Crystal & Functional & Remark & Result \\
\hline
HfO₂(001) [Pbca] deposited on monoclinic ScTaO₄(010) & r2SCAN+rVV10 with HSE06 band edges & - & valence offset (film less substrate) -0.21 eV; conduction offset (film less substrate) 0.01 eV \\
cuprite Cu₂O(110) deposited on SiC(110) [F4̄3m] & r2SCAN+rVV10 with HSE06 band edges & - & valence offset (film less substrate) 0.67 eV; conduction offset (film less substrate) 0.39 eV \\
zinc-blende ZnTe(110) deposited on monoclinic Y₂Si₂O₇(110) & r2SCAN+rVV10 with HSE06 band edges & - & valence offset (film less substrate) 3.10 eV; conduction offset (film less substrate) -1.49 eV \\
orthorhombic GeS(100) deposited on rock-salt LiF(100) & r2SCAN+rVV10 with HSE06 band edges & - & valence offset (film less substrate) 4.34 eV; conduction offset (film less substrate) -5.82 eV \\
cubic Si(110) deposited on tetragonal ZnGeAs₂(110) & r2SCAN+rVV10 & not checked against measurements & valence offset (film less substrate) -0.30 eV; conduction offset (film less substrate) -0.15 eV \\
Pnma GeS(100) on P42/mnm MgF2(101) & r2SCAN+rVV10 with HSE06 band edges & - & valence offset (film less substrate) 5.41 eV; conduction offset (film less substrate) -2.54 eV \\
zinc-blende AlSb(110) deposited on half-Heusler YNiSb(110) & r2SCAN+rVV10 with HSE06 band edges & - & valence offset (film less substrate) -0.827 eV; conduction offset (film less substrate) 0.326 eV \\
Fm-3m CaF2(111) on P3121 BiPO4(0001) & r2SCAN+rVV10 with HSE06 band edges & - & valence offset (film less substrate) -2.29 eV \\
Pnma NaMgF3(010) on Aem2 Bi2TeO5(100) & r2SCAN+rVV10 with HSE06 band edges & - & valence offset (film less substrate) -3.11 eV; conduction offset (film less substrate) 3.41 eV \\
R-3m BaSiF6(11-20) on I4/mmm CaO2(001) & r2SCAN+rVV10 with HSE06 band edges & - & valence offset (film less substrate) -3.87 eV; conduction offset (film less substrate) 1.33 eV \\
tetragonal SnO₂(110) deposited on tetragonal Ga₂AsP(100) [zincblende (110)] & r2SCAN+rVV10 with HSE06 band edges & - & valence offset (film less substrate) -2.74 eV; conduction offset (film less substrate) -1.65 eV \\
rhombohedral AlF₃(0001) deposited on hexagonal Na₃Sb(0001) & r2SCAN+rVV10 with HSE06 band edges & - & valence offset (film less substrate) -7.61 eV; conduction offset (film less substrate) 2.25 eV \\
tetragonal SnO(001) deposited on orthorhombic Zn₂SnO₄(001) [spinel (100)] & r2SCAN+rVV10 with HSE06 band edges & - & valence offset (film less substrate) 1.89 eV; conduction offset (film less substrate) -0.69 eV \\
R-3m BaSiF6(11-20) on I4/mmm Ca4Bi2O(001) & r2SCAN+rVV10 with HSE06 band edges & - & valence offset (film less substrate) -7.84 eV; conduction offset (film less substrate) 1.55 eV \\
cubic PbSe(110) deposited on trigonal Te(101̄0) & r2SCAN+rVV10 with HSE06 band edges & - & valence offset (film less substrate) 0.431 eV \\
trigonal SrMg₂Sb₂(0001) deposited on rhombohedral Bi₂Se₃(0001), lattice match 2 & r2SCAN+rVV10 with HSE06 band edges & - & valence offset (film less substrate) 1.26 eV; conduction offset (film less substrate) 2.33 eV \\
F-43m ZnTe(110) on F-43m CdS(110) & r2SCAN+rVV10 & - & valence offset (film less substrate) 1.23 eV \\
cubic CsAu(110) deposited on hexagonal MoTe₂(0001) & r2SCAN+rVV10 with HSE06 band edges & - & valence offset (film less substrate) 0.844 eV; conduction offset (film less substrate) 0.705 eV \\
SiO₂(100) [P4₁2₁2] deposited on cubic AlAs(110) & r2SCAN+rVV10 with HSE06 band edges & - & valence offset (film less substrate) -2.54 eV; conduction offset (film less substrate) 3.03 eV \\
I4/mcm Ba3TiS5(001) on F-43m SiC(100) & r2SCAN+rVV10 with HSE06 band edges & - & valence offset (film less substrate) -0.50 eV; conduction offset (film less substrate) -0.52 eV \\
cubic CaO(100) deposited on cubic MgSe₂(100) & r2SCAN+rVV10 with HSE06 band edges & - & valence offset (film less substrate) 0.77 eV; conduction offset (film less substrate) 3.41 eV \\
tetragonal HfO₂(001) deposited on ferroelectric orthorhombic ZrO₂(100) & r2SCAN+rVV10 with HSE06 band edges & - & valence offset (film less substrate) -0.10 eV; conduction offset (film less substrate) 0.71 eV \\
hexagonal CdSe(101̄0) deposited on cubic PbS(111) & r2SCAN+rVV10 with HSE06 band edges & - & valence offset (film less substrate) -1.13 eV \\
orthorhombic Sr₃As₄(110) deposited on cubic SrO(100) & r2SCAN+rVV10 with HSE06 band edges & - & valence offset (film less substrate) 2.05 eV; conduction offset (film less substrate) -1.60 eV \\